DFT results

Formula; Space group; Case; Method; Remark; Result
La2MgPt4Sb3; P-4m2; -; DFT (r2SCAN); -; energy of formation -1.04 eV/atom
CrN2; P63/mmc; -; PET-OMat-S (machine-learned potential); -; volume 7.9 Å³/atom
La3FeBi; R3m; (0001)-plane biaxial strain: -1%; HSE12s+SOC; -; volume 28.9 Å³/atom
Sb2Se2Te; R3m; uniaxial [1-100] strain of +1.2%; LC-ωPBE; -; calculated smallest direct gap 4.419 eV
Ti5Cu; P4/mmm; -; HSE12s; -; density of states within about 0.2 eV of the Fermi level 0.727 states/eV per atom
C6H8Br4Hg2N2; P-1; in the unit cell of C6H8Cl4Hg2N2; HSE06+D3(BJ); -; calculated band gap 3.46 eV
Heusler Cu2TiIn; Fm-3m; -; DFT (r2SCAN); -; bulk modulus 135 GPa
Pnma GaO2H(100) on P-4m2 CdZnTe2(001) [zincblende (100)]; -; -; r2SCAN+rVV10 with HSE06 band edges; -; "valence offset (film less substrate) -4.14 eV; conduction offset (film less substrate) -0.14 eV"
CaTi4O8; C2/m; -; r2SCAN+U; -; "shear modulus 58.9 GPa; Young's modulus 146 GPa; Poisson ratio 0.24; density 3.45 g/cm³; hydrostatic bulk modulus 82.4 GPa; universal anisotropy index 2.5"
Sr3CaMn2FeO10; I4mm; -; r2SCAN+U; -; energy of formation -2.52 eV/atom
Nb5As; Cmmm; -; DFT (PBEsol); -; density of states within about 0.2 eV of the Fermi level 0.810 states/eV per atom
Pa2Ru6P; Fm-3m; -; DFT (r2SCAN); -; "electrons per atom (filled shells, Pa 6d) 3.1; band centre from the Fermi level (filled shells, Pa 6d) -2.93 eV; electrons per atom (filled shells, Pa 5f) 1.6; band centre from the Fermi level (filled shells, Pa 5f) -1.77 eV; electrons per atom (filled shells, Ru 4d) 7.2; band centre from the Fermi level (filled shells, Ru 4d) -2.55 eV"
K2SrZn2Se3S; P1; P1 atomic arrangement with 44% mixed pairs; hybrid DFT (HSE06); -; energy relative to the Cm order -5.838 meV/atom
Mg2GeSe4; Fd-3m; pressure: 1.5 GPa; PET-MAD-S 1.6 (machine-learned potential); -; volume 22.5 Å³/atom
RhSn2 contact to 6H-SiC (000-1); -; -; r2SCAN with HSE06 band edges; this method failed its lab check; "electron barrier 1.41 eV; hole barrier 1.50 eV"
t-HfO2 (100)/cubic Sc2O3 (110); -; -; r2SCAN+rVV10 with HSE06 band edges; -; "valence offset (film less substrate) -0.0481 eV; conduction offset (film less substrate) 0.571 eV"